Computed values

Task: estimate the r²SCAN result for monoclinic La₈Zn₂Si (C2/m, No. 12).
Answer: nearest neighbours (La–Zn) 3.06 Å and nearest neighbours (La–Si) 3.13 Å

Q: What does r²SCAN+rVV10 give for monoclinic YBr₄ (C2/m, No. 12)?
A: The nearest neighbours (Br–Br) is 2.30 Å and the nearest neighbours (Y–Br) is 2.78 Å.

Q: What does r²SCAN give for hexagonal Nb₂Fe₃Ir (P6₃/mmc, No. 194)?
A: The nearest neighbours (Fe–Fe) is 2.37 Å, the nearest neighbours (Fe–Ir) is 2.52 Å and the nearest neighbours (Nb–Fe) is 2.85 Å.

Task: estimate the r²SCAN result for hexagonal Sc₃Cu₂Ag₃ (P6̄2m, No. 189).
Answer: nearest neighbours (Sc–Cu) 2.70 Å and nearest neighbours (Cu–Ag) 2.76 Å